When monoclinic CuB2C8N8 in C2/m is calculated with r²SCAN+rVV10, the electrons per atom (filled shells, Cu 3d) is 9.2, the band centre from the valence band top (filled shells, Cu 3d) is -2.29 eV, the electrons per atom (filled shells, B 2p) is 2.3, the band centre from the valence band top (filled shells, B 2p) is -6.55 eV, the electrons per atom (filled shells, C 2p) is 2.5 and the band centre from the valence band top (filled shells, C 2p) is -3.90 eV.